Simulation summary

DFT-PBEsol run on IrCo8 (I4/mmm, no. 139) finished: unit cell volume (18 atoms) = 195.2 Å³
PET-MAD-S 1.6 (machine-learned potential) run on Pd5Zn3 (Cmmm, no. 65) finished: unit cell volume = 227.5 Å³, number of formula units Z = 2
DFT-r2SCAN run on La12Al5Sn (Immm, no. 71) finished: unit cell volume (Z = 2) = 1183 Å³
DFT-r2SCAN run on ScTaOs2 (Fm-3m, no. 225) finished: unit cell volume = 256.8 Å³, number of formula units Z = 4, volume per atom = 16.05 Å³